crystal, symmetry, system, theory, remark, result, experiment
SrMoN3, P1, "Mo vacancy defect (VMo), site 1a at 0.48 0.51 0.98, in equilibrium with the phases into which the crystal would decompose", r2SCAN with HSE06 band edges, further charges may be stable, "E_f(q = +4, E_F = E_VBM) 0.07 eV; E_f(q = +3, E_F = E_VBM) 0.13 eV; E_f(q = +2, E_F = E_VBM) 0.69 eV; E_f(q = +1, E_F = E_VBM) 1.58 eV; E_f(q = 0, E_F = E_VBM) 2.99 eV", -
CuNiRhS4, Imma, -, r2SCAN, -, distance between the nearest copper and sulfur atoms 2.26 Å; distance between the nearest nickel and sulfur atoms 2.28 Å; distance between the nearest rhodium and sulfur atoms 2.35 Å, -
Lu3Ga5O12, Ia-3d, -, r2SCAN, -, average volume per atom 11.3 A^3/atom, -
AgBTe2, I-42d, -, HSE06, -, maximum phonon frequency at Γ (simulation cell) 539.7 1/cm, -
SrV4O10, P-1, -, r2SCAN, -, modulus of rigidity 46 GPa; E 121 GPa, -
rock-salt LaN, Fm-3m, -, r2SCAN0, -, Θ_D 424 K, "Debye temperature = 300 K (B1, calorimetric, computed per mole of metal atoms, not per mole of all atoms, low-temperature specific heat)"
LaRu2Ga2, I4/mmm, -, r2SCAN, -, V_zz at the La nucleus -13.5 ×10²¹ V/m²; asymmetry parameter of the electric field gradient at La 0.00; La quadrupolar coupling magnitude 67.1 MHz; max. NQR freq. (La) 14.4 MHz; V_zz at the Ru nucleus 9.13 ×10²¹ V/m²; asymmetry parameter of the electric field gradient at Ru 0.00, -
BaB2ZrO6, R-3, -, DSH, -, computed E_gap 8.08 eV, -
Cr2Te2Se, R-3m, -, HSE06, -, computed E_gap 0.73 eV, -
K3Ce(PO4)2, P21/m, -, r2SCAN+U, has imaginary modes, min. phonon freq. (imag. as negative) -46 1/cm; phonon cut-off frequency ν_max 1123 1/cm; maximum ω_LO(Γ) 1122 1/cm, -
V2MoF8, C2/m, -, r2SCAN+U, -, elastic modulus c11 144 GPa; elastic modulus c12 42.7 GPa; elastic modulus c13 44.4 GPa; elastic modulus c22 197 GPa; elastic modulus c23 42.1 GPa; elastic modulus c33 151 GPa, -
Mn2Ir, Pnma, -, r2SCAN, -, largest spin magnetic moment in an atom-centered sphere 3.73 Bohr magnetons; average spin splitting within 1 eV below the valence band maximum 0.052 eV; average spin splitting within 1 eV above the conduction band minimum 0.057 eV; maximal spin polarization P of the charge current 13 %; total energy of the lowest non-AM ordering minus that of the lowest AM ordering 9.1 meV per magnetic atom, -
V3Cr3Ga2 (10-11) surface, R32, "outermost layer half a layer of V, subsurface VCrGa", r2SCAN, -, outward displacement of the outermost V atoms relative to the slab centre -0.05 Å, -
CuIn2SbO6, R3, -, r2SCAN, -, modulus of rigidity 48.1 GPa; E 128 GPa; ν 0.33; mass density 6.77 g/cm³; B 119 GPa; A^U 0.55, -
Sc2AgAl, P4/mmm, -, r2SCAN, -, average atomic basin volume of scandium from Bader analysis 12.4 Å³; average atomic basin volume of silver from Bader analysis 26.6 Å³; average atomic basin volume of aluminum from Bader analysis 27.4 Å³, -
HfTi2Al4, I4/mmm, "substitutional In on the Al site (InAl), 1 in 16", MS2, -, mean density of states in a window of roughly ±0.4 eV centred on E_F 0.704 states/eV per atom, -